Crystal	Symmetry	Method	Result
Mg2Mn2B	Cmcm	PBE	unit cell volume 830.4 Å³; number of formula units Z 12; volume per atom 13.84 Å³
HgPb4SSe4	I4/m	PET-MAD-S 1.6 (machine-learned potential)	unit cell volume 559.6 Å³; number of atoms in the cell 20
YAu4Sn	P6/mmm	r2SCAN	unit cell volume 124.4 Å³; number of formula units Z 1
Na2BaFeV2O8	P-3m1	r2SCAN	unit cell volume 188.1 Å³; number of formula units Z 1
SrZn4Si3	P4/mmm	PBEsol	unit cell volume 141.5 Å³; number of formula units Z 1
WOsGe	F-43m	HSE06	unit cell volume (12 atoms) 204.4 Å³; volume per atom 17.03 Å³
TiLi2Al	Fm-3m	PBEsol	unit cell volume 231.2 Å³; number of atoms in the cell 16; volume per atom 14.45 Å³
Nb6Pd7	R-3m	r2SCAN	unit cell volume (hexagonal axes, 39 atoms) 638.5 Å³